DFT results

PBEsol predicts that MnCoNi4 [Pmmm, orthorhombic] has a cell volume of 63.03 Å³ and a number of formula units Z of 1. r2SCAN predicts that K2HgCl4 [C2/m, monoclinic] has a unit cell volume of 408.0 Å³ and a number of formula units Z of 2. MACE-MPA-0 (machine-learned potential) gives Zn3CoN [P4/mmm, tetragonal] a cell volume V (Z = 1) of 65.61 Å³. PBEsol predicts that tetragonal HfO2 has a unit cell volume of 64.74 Å³, a number of atoms in the cell of 6 and a volume per atom of 10.79 Å³. r2SCAN predicts that hcp Cd has a unit-cell volume of 44.24 Å³ and a number of atoms in the cell of 2. PBE predicts that Pt4GeSi [P-6m2] has a unit cell volume of 93.49 Å³ and a number of formula units Z of 1. MACE-MPA-0 (machine-learned potential) predicts that Y2Ni3PCl [R3m, rhombohedral] (remark: doubtful: it relaxed to a cell whose proportions differ from the given one's by over 8%) has a cell volume (hexagonal axes, 21 atoms) of 375.0 Å³. r2SCAN+rVV10 gives LaYI3 [C2/m, monoclinic] a volume of the conventional unit cell (Z = 4) of 781.0 Å³. r2SCAN+U predicts that La2FeAlO6 [R-3, rhombohedral] has a conventional cell volume (hexagonal axes, 30 atoms) of 347.1 Å³. r2SCAN+rVV10 gives La3SnSb4S12 [P1, triclinic] a unit cell volume (Z = 1) of 496.6 Å³ and a volume per atom of 24.83 Å³. PBEsol gives Hg2CuP [Cmcm, orthorhombic] a conventional cell volume (Z = 4) of 302.3 Å³. PBEsol gives BaMo3Se3 [P63/m] a unit-cell volume (Z = 2) of 303.8 Å³ and a volume per atom of 21.70 Å³. SevenNet-l3i5 (machine-learned potential) predicts that MgV2O4 [Cmcm, orthorhombic] has a cell volume V of 285.6 Å³ and a number of formula units Z of 4. PBE gives ZrMoC2 [R-3m, rhombohedral] a volume of the conventional unit cell (hexagonal axes, 12 atoms) of 138.0 Å³ and a volume per atom of 11.50 Å³. PBEsol+D3(BJ) gives BiInS3 [Cmc2_1, orthorhombic] a cell volume of 501.5 Å³ and a number of atoms in the cell of 20. PET-OMat-S (machine-learned potential) gives MnFe6Pt [Cmmm, orthorhombic] a unit cell volume (16 atoms) of 193.1 Å³.